DFT results

When GaZn14Ag [Amm2] is calculated with r²SCAN, the imaginary part of the interband dielectric function at 3 eV is 10 and the imaginary part of the interband dielectric function at 5 eV is 2.0. When Ni4La3Si4 [Immm] is calculated with r²SCAN, the imaginary part of the interband dielectric function at 0.5 eV is 61, the imaginary part of the interband dielectric function at 0.75 eV is 39, the imaginary part of the interband dielectric function at 1 eV is 30, the imaginary part of the interband dielectric function at 1.25 eV is 21, the imaginary part of the interband dielectric function at 1.5 eV is 15 and the imaginary part of the interband dielectric function at 2 eV is 12. We ran r²SCAN on ScAgAl [P63/mmc] and found that its imaginary part of the interband dielectric function at 0.5 eV is 10, its imaginary part of the interband dielectric function at 0.75 eV is 4.6, its imaginary part of the interband dielectric function at 1 eV is 29, its imaginary part of the interband dielectric function at 1.25 eV is 26, its imaginary part of the interband dielectric function at 1.5 eV is 25 and its imaginary part of the interband dielectric function at 2 eV is 10. We ran r²SCAN on Zn8Co4Mg [I4/mmm] and found that its imaginary part of the interband dielectric function at 0.5 eV is 45, its imaginary part of the interband dielectric function at 0.75 eV is 32, its imaginary part of the interband dielectric function at 1 eV is 18, its imaginary part of the interband dielectric function at 1.25 eV is 18, its imaginary part of the interband dielectric function at 1.5 eV is 20 and its imaginary part of the interband dielectric function at 2 eV is 18. When Ca6Mg2Rh [Fm-3m] is calculated with r²SCAN, the imaginary part of the interband dielectric function at 0.5 eV is 81, the imaginary part of the interband dielectric function at 0.75 eV is 52, the imaginary part of the interband dielectric function at 1 eV is 20, the imaginary part of the interband dielectric function at 1.25 eV is 14, the imaginary part of the interband dielectric function at 1.5 eV is 8.3 and the imaginary part of the interband dielectric function at 2 eV is 4.8. We ran r²SCAN on Ag3Pd [Pmmn] and found that its imaginary part of the interband dielectric function at 3 eV is 7.9 and its imaginary part of the interband dielectric function at 5 eV is 4.0. When Al16Os7Sc6 [Fm-3m] is calculated with r²SCAN, the imaginary part of the interband dielectric function at 3 eV is 9.5 and the imaginary part of the interband dielectric function at 5 eV is 9.5. When CrTaHf [Imma] is calculated with r²SCAN, the imaginary part of the interband dielectric function at 3 eV is 15 and the imaginary part of the interband dielectric function at 5 eV is 9.6. We ran r²SCAN on SnZnSr [P6_3/mmc] and found that its imaginary part of the interband dielectric function at 0.5 eV is 3.5, its imaginary part of the interband dielectric function at 0.75 eV is 0.18, its imaginary part of the interband dielectric function at 1 eV is 0.61, its imaginary part of the interband dielectric function at 1.25 eV is 32, its imaginary part of the interband dielectric function at 1.5 eV is 21 and its imaginary part of the interband dielectric function at 2 eV is 29. We ran r²SCAN on Pd5Se2 [C2/c] and found that its imaginary part of the interband dielectric function at 0.5 eV is 90, its imaginary part of the interband dielectric function at 0.75 eV is 56, its imaginary part of the interband dielectric function at 1 eV is 40, its imaginary part of the interband dielectric function at 1.25 eV is 31, its imaginary part of the interband dielectric function at 1.5 eV is 22 and its imaginary part of the interband dielectric function at 2 eV is 14. We ran r²SCAN on Y3Au2Ge4 [C2/m] and found that its imaginary part of the interband dielectric function at 0.5 eV is 44, its imaginary part of the interband dielectric function at 0.75 eV is 33, its imaginary part of the interband dielectric function at 1 eV is 29, its imaginary part of the interband dielectric function at 1.25 eV is 21, its imaginary part of the interband dielectric function at 1.5 eV is 21 and its imaginary part of the interband dielectric function at 2 eV is 19. We ran r²SCAN on MgAuZn [P-62m] and found that its imaginary part of the interband dielectric function at 0.5 eV is 206, its imaginary part of the interband dielectric function at 0.75 eV is 92, its imaginary part of the interband dielectric function at 1 eV is 69, its imaginary part of the interband dielectric function at 1.25 eV is 39, its imaginary part of the interband dielectric function at 1.5 eV is 24 and its imaginary part of the interband dielectric function at 2 eV is 15. When Al2Fe [Fd-3m] is calculated with r²SCAN, the imaginary part of the interband dielectric function at 0.5 eV is 35, the imaginary part of the interband dielectric function at 0.75 eV is 35, the imaginary part of the interband dielectric function at 1 eV is 35, the imaginary part of the interband dielectric function at 1.25 eV is 41, the imaginary part of the interband dielectric function at 1.5 eV is 30 and the imaginary part of the interband dielectric function at 2 eV is 25. We ran r²SCAN on MgCo2Ga [P4/mmm] and found that its imaginary part of the interband dielectric function at 3 eV is 11 and its imaginary part of the interband dielectric function at 5 eV is 9.7. We ran r²SCAN on ZnNiLa2C [P4/mmm] and found that its imaginary part of the interband dielectric function at 0.5 eV is 56, its imaginary part of the interband dielectric function at 0.75 eV is 41, its imaginary part of the interband dielectric function at 1 eV is 31, its imaginary part of the interband dielectric function at 1.25 eV is 25, its imaginary part of the interband dielectric function at 1.5 eV is 20 and its imaginary part of the interband dielectric function at 2 eV is 15. When Ti5TaC6 [C2/m] is calculated with r²SCAN, the imaginary part of the interband dielectric function at 0.5 eV is 12, the imaginary part of the interband dielectric function at 0.75 eV is 8.1, the imaginary part of the interband dielectric function at 1 eV is 8.0, the imaginary part of the interband dielectric function at 1.25 eV is 8.7, the imaginary part of the interband dielectric function at 1.5 eV is 12 and the imaginary part of the interband dielectric function at 2 eV is 17.